Calculations on InTe [R3m] with r²SCAN and r²SCAN+rVV10 yield a highest polar longitudinal frequency of 206 cm-1. With r²SCAN and r²SCAN+rVV10, we obtain for C4H7N8NaO3 [P-1, #2] a highest polar longitudinal frequency of 3771 cm-1. Calculations on CuMg2V2O8 [P21/c, #14] with r²SCAN and HSE06 yield a highest polar longitudinal frequency of 982 cm-1. Calculations on SiSeS [Ima2] with r²SCAN and r²SCAN+rVV10 yield a highest polar longitudinal frequency of 592 cm-1. Calculations on La3SbO7 [Cmcm] with DFT-r2SCAN yield a highest polar longitudinal frequency of 691 cm-1. With r²SCAN and r²SCAN+rVV10, we obtain for Sr3CaSe4 [P4/mmm] a highest polar longitudinal frequency of 234 cm-1. Calculations on YBiO2S [P3m1, #156] with DFT-r2SCAN yield a highest polar longitudinal frequency of 531 cm-1. With r²SCAN+U and HSE06, we obtain for perovskite RbVF3 a highest polar longitudinal frequency of 524 cm-1. Calculations on Si2TeSe3 [Cm, #8] with r²SCAN and r²SCAN+rVV10 yield a highest polar longitudinal frequency of 481 cm-1. With r²SCAN+rVV10 and HSE06, we obtain for AgRuF7 [P21/c] a highest polar longitudinal frequency of 729 cm-1. Calculations on CaSnS3 [R-3, #148] with DFT-r2SCAN yield a highest polar longitudinal frequency of 347 cm-1. With r²SCAN and r²SCAN+rVV10, we obtain for CdBeTe2 [Cm, #8] a highest polar longitudinal frequency of 461 cm-1. With r²SCAN and r²SCAN+rVV10, we obtain for ZnIn2Te2Se2 [P1, #1] a highest polar longitudinal frequency of 225 cm-1. With DFT-r2SCAN, we obtain for MoO3 [R3c, #161] a highest polar longitudinal frequency of 966 cm-1. Calculations on SrNiPdO4 [Imma, #74] with r²SCAN+U and HSE06 yield a highest polar longitudinal frequency of 678 cm-1. Calculations on SrLa2F8 [Cm, #8] with DFT-r2SCAN yield a highest polar longitudinal frequency of 457 cm-1. Calculations on AgAlCr4S8 [F-43m] with r²SCAN and PBEsol+U yield a highest polar longitudinal frequency of 419 cm-1. Calculations on HgBeS2 [Cm, #8] with DFT-r2SCAN yield a highest polar longitudinal frequency of 591 cm-1. Calculations on MgBe2P2 [P-3m1, #164] with DFT-r2SCAN yield a highest polar longitudinal frequency of 571 cm-1. With r²SCAN+U and HSE06, we obtain for FeSbO4 [Cmmm, #65] a highest polar longitudinal frequency of 794 cm-1. With DFT-r2SCAN, we obtain for NaLi2Sb [Fm-3m, #225] a highest polar longitudinal frequency of 310 cm-1.